Computed values

1. Sc5Se2 (#15): r2SCAN meta-GGA r2SCAN plasma frequency 1.61 eV, electrical resistivity of a square nanowire 8 nm wide at room temperature (r2SCAN) 276.1 μΩ cm, ρ_ph(77 K) from Ziman's formula with r2SCAN 45.24 μΩ cm, r2SCAN Drude scattering time τ at room temperature 6.8 fs, r2SCAN phonon-limited TCR at room temperature 0.360 % per K, ratio of the largest to the smallest principal resistivity 1.88
2. Ba2Nd3Te6 (#12): r2SCAN meta-GGA r2SCAN plasma frequency 2.32 eV, electrical resistivity of a square nanowire 8 nm wide at room temperature (r2SCAN) 100.8 μΩ cm, ρ_ph(77 K) from Ziman's formula with r2SCAN 10.79 μΩ cm, r2SCAN Drude scattering time τ at room temperature 17.5 fs, r2SCAN phonon-limited TCR at room temperature 0.344 % per K, r2SCAN electrical resistivity anisotropy ratio (max/min) 1.28
3. NaZr3Te6 (#164): the bands' velocities (r2SCAN, with PBEsol's spin-orbit correction) r2SCAN plasma frequency 2.31 eV